Simulation summary

DFT (r2SCAN) predicts that Ag7Ge (Fm-3m) has a real part of the dielectric function at 633 nm of -21 and a dielectric loss factor ε″ at 633 nm wavelength of 9.8.
DFT (r2SCAN) gives ReBa3N4H (I4/mcm) a mean atomic volume of 18.3 Å³/atom.
r2SCAN+rVV10 predicts that C20H12F4N2 (P2_1/c) has a principal component of the electric field gradient at the nitrogen site of -9.48 ×10²¹ V/m², a η_Q(N) of 0.18, a magnitude of e²qQ/h at the N site of 4.68 MHz and a highest NQR transition frequency for N of 3.73 MHz.
r2SCAN+rVV10 gives amorphous Ga46Sn44Zn10 oxide (remark: a learned potential made the glass) a constant-volume specific heat (harmonic approximation, 100 K) of 0.176 J/g·K, a constant-volume specific heat (harmonic approximation, 150 K) of 0.264 J/g·K, a constant-volume specific heat (harmonic approximation, 200 K) of 0.334 J/g·K, a constant-volume specific heat (harmonic approximation, 250 K) of 0.386 J/g·K, a constant-volume specific heat (harmonic approximation, 300 K) of 0.425 J/g·K and a constant-volume specific heat (harmonic approximation, 400 K) of 0.475 J/g·K.